Computed values

Within r2SCAN+rVV10, melt-quenched amorphous Sb<sub>53</sub>Se<sub>47</sub> (remark: a learned potential made the glass) is found to have a density d of 5.52 g cm⁻³.
AlOSbZn (P4/nmm, tetragonal) was studied in r²SCAN, where its ρ<sub>calc</sub> equals 5.821 g cm⁻³, its mean nearest-neighbour distance equals 2.298 Å, its cell length a equals 3.572 Å, its c-axis lattice parameter equals 10.29 Å and its mean bond length between the Al site and its 4 nearest neighbours equals 1.950 Å.
AlCTi<sub>2</sub> (R3m, rhombohedral) was studied in PBEsol, where its V/N equals 14 Å³ per atom.
Within r²SCAN, Ag<sub>4</sub>Bi<sub>2</sub>O<sub>5</sub> (Pnna, orthorhombic) is found to have a √⟨u²⟩ per Cartesian component for Ag at 0 K of 0.046 Å, a √⟨u²⟩ per Cartesian component for Bi at 0 K of 0.034 Å and a √⟨u²⟩ per Cartesian component for O at 0 K of 0.063 Å.
Within r2SCAN with HSE06 band edges, a BeHf gate on Al<sub>2</sub>O<sub>3</sub> (remark: a learned potential made the glass; doubtful) is found to have an E<sub>F</sub> − E<sub>v</sub> at the interface of 4.78 eV.
Within r2SCAN+rVV10, AsAuLa<sub>2</sub> (Cmcm, orthorhombic) is found to have a calculated band-gap energy of 0.0 eV.
Within r2SCAN+rVV10, C22H24O4S2 (P-1) is found to have a hole effective mass at 16° from the a axis of 2.7 m_e and a m<sub>h</sub>* (16° from b*) of 3.3 m_e.
Within r2SCAN with HSE06 band edges, Sn on Te's site in SnTe3O8 (Ia-3) (in the growth that favours it most) (remark: further charges may be stable) is found to have a midgap formation energy of 2.64 eV.
SrP8N14 (Cmcm) was studied in r²SCAN, where its electric field gradient (EFG) V<sub>zz</sub> at strontium nuclei equals -3.68 ×10²¹ V/m², its asymmetry parameter of the electric field gradient at Sr equals 0.03, its absolute value of the nuclear quadrupole coupling constant of strontium equals 27.1 MHz and its position of the highest-frequency peak in the strontium NQR spectrum equals 4.52 MHz.
InLiMn<sub>2</sub> (F-43m, cubic) was studied in r²SCAN, where its calculated band-gap energy equals 0.0 eV.
Within MACE-MPA-0 (machine-learned potential), GaNi<sub>2</sub>Pd (P4/mmm, tetragonal) (remark: without LO-TO splitting) is found to have a highest optical phonon frequency at Γ of 232 1/cm.
Ni2PtCu (I-4m2) was studied in r2SCAN with spin–orbit coupling, where its spin magnetization equals 0.44 T.
Ga<sub>2</sub>PSb (I-42d, tetragonal) was studied in HSE06, where its maximum zone-centre vibrational frequency of the computational cell equals 359.8 1/cm.
Within r2SCAN+U, K<sub>3</sub>MoO<sub>6</sub>Sr<sub>2</sub> (C2/m, monoclinic) is found to have an absolute value of the nuclear quadrupole coupling constant of molybdenum of 2.64 MHz and a position of the highest-frequency peak in the molybdenum NQR spectrum of 0.790 MHz.
Within HSE06, GeTe<sub>4</sub>Zn<sub>2</sub> (I-42m, tetragonal) is found to have an enthalpy of formation of -0.4 eV/atom.
Within r²SCAN, the (010) surface of Al<sub>9</sub>Ir<sub>3</sub>Sc<sub>2</sub> (Cmcm, orthorhombic) is found to have a work function of 3.7 eV.